DFT results

Calculations on the S 2p3/2 core level of SrNi₂S₄ (strontium nickel sulfide) (P2₁/m, No. 11) with DFT-HSE06 yield a binding energy from the valence band top of 160.66 eV.
With r²SCAN+U, we obtain for Ba3Fe2ScO9 (P-3m1) a site moments (Fe) of 3.32 μB.
Calculations on defect chalcopyrite HgIn₂Te₄ (on the r2SCAN+rVV10 structure) with G0W0 from r²SCAN yield a calculated band gap of 1.48 eV. When it is measured, the band gap is 0.86 eV (defect chalcopyrite, 298 K, structure assignment uncertain).
Calculations on Ag₂BiCuF₈ (silver bismuth copper fluoride) (P1̄, No. 2) with DFT-r2SCAN yield an elastic constant (C11) of 94.6 GPa, an elastic constant (C12) of 53.3 GPa, an elastic constant (C13) of 59.9 GPa, an elastic constant (C22) of 103 GPa, an elastic constant (C23) of 58.4 GPa and an elastic constant (C33) of 88.1 GPa.
With r²SCAN+rVV10 and r²SCAN, we obtain for Bi2InS4Cl (C2/m) an electron Frohlich coupling of 1.01, an electron polaron binding of 28 meV, an electron polaron mass of 0.33 m_e and a mean longitudinal polar phonon of 28 meV.
Calculations on AcInF₆ (actinium indium fluoride) (Fm3̄m, No. 225) with DFT-r2SCAN yield a calculated band gap of 6.54 eV.
With DFT-r2SCAN, we obtain for CaRu₆As₄ (calcium ruthenium arsenide) (P6̄m2, No. 187) a reflectance (450 nm) of 49 %, a reflectance (550 nm) of 47 %, a reflectance (633 nm) of 53 % and a reflectance (650 nm) of 53 %.
With DFT-r2SCAN, we obtain for Sr3Au4Zn7 (C2/m) an electrons per atom (filled shells, Au 5d) of 9.8, a band centre from the Fermi level (filled shells, Au 5d) of -4.82 eV, an electrons per atom (filled shells, Zn 3d) of 10 and a band centre from the Fermi level (filled shells, Zn 3d) of -7.47 eV.
With r²SCAN+rVV10, we obtain for the Sr-Ca-Pt compound Sr₂CaPt (Cmcm, No. 63) a unscreened plasma energy of free electrons of 2.16 eV, a least unscreened plasma energy over polarisations of 1.72 eV, a lowest plasmon of 5.76 eV, a plasmonic quality −ε1/ε2 at 633 nm of 0.68, a sunlight absorbed by an opaque piece of 40 % and a daylight through a 10 nm film of 51 %.
With BEEF-vdW, we obtain for ZrHfSnTe₆ (zirconium hafnium tin telluride) (P3m1, No. 156) a volume of 33.4 Å³/atom.
With DFT-r2SCAN, we obtain for the Sr-Au-In-Ga compound Sr₂Au₄In₃Ga (P4̄m2, No. 115) an electrons per atom (filled shells, Au 5d) of 9.6, a band centre from the Fermi level (filled shells, Au 5d) of -4.86 eV, an electrons per atom (filled shells, In 5s) of 1.4, a band centre from the Fermi level (filled shells, In 5s) of -5.63 eV, an electrons per atom (filled shells, In 5p) of 2.5 and a band centre from the Fermi level (filled shells, In 5p) of -2.80 eV.
Calculations on a (101̄0)-oriented surface of TmCuGe (thulium copper germanide) (P6₃/mmc, No. 194) (CuGe termination above 2 Tm) with DFT-r2SCAN yield a surface energy of 1.98 J/m2.
With DFT-HSE06, we obtain for a substitutional Mn impurity at the As site in PbAs₂O₆ (P3̄1m, No. 162) (remark: further charges may be stable) a transition level above valence band (-1/-2) of 2.46 eV and a transition level below conduction band (-1/-2) of 1.40 eV.
With DFT-r2SCAN, we obtain for Cu₂GeS₃ (copper germanium sulphide) (Cmc2₁, No. 36) an isochoric specific heat at 298 K of 0.457 J/(g K).
Calculations on the Ba-Cu-In compound Ba₂Cu₂In (Immm, No. 71) with PET-MAD-S 1.6 (machine-learned potential) yield an energy of formation of -0.18 eV/atom.
Calculations on CsSrH₂F (P4/mmm, No. 123) with PET-MAD-S 1.6+D3(BJ) (machine-learned potential) (remark: without LO-TO splitting) yield a top optical phonon of 1092 cm-1.